{"formula": "tricopper silicide", "sg": "#194", "xc": "r2SCAN", "remark": "metallic, and in good metals electrons carry most of the heat", "κe (Wiedemann–Franz, 300 K) [W/m-K]": 120, "ratio of bulk modulus to shear modulus": 2.65, "longitudinal wave speed cL [km/s]": 5.64, "transverse sound velocity [km/s]": 2.82, "vm [km/s]": 3.17, "Debye temperature [K]": 416, "κ_min [W/m-K]": 1.2}
{"formula": "V-Pd-Au compound VPd2Au", "sg": "#123", "xc": "r2SCAN", "remark": "metallic, and in good metals electrons carry most of the heat", "κe at room temperature (Wiedemann–Franz, PBEsol) [W/m-K]": 55, "ratio of bulk modulus to shear modulus": 3.07, "longitudinal wave speed cL [km/s]": 4.34, "transverse sound velocity [km/s]": 2.07, "vm [km/s]": 2.33, "Debye temperature [K]": 279, "κ_min [W/m-K]": 0.76}